DFT results

DFT (PBE) run on Y2CoNi11P7 in Pm finished: volume of the unit cell (Z = 1) = 259.3 Å³, volume per atom = 12.35 Å³
r2SCAN meta-GGA run on SrB4O7 in P21212 finished: volume of the unit cell = 200.4 Å³, number of formula units Z = 2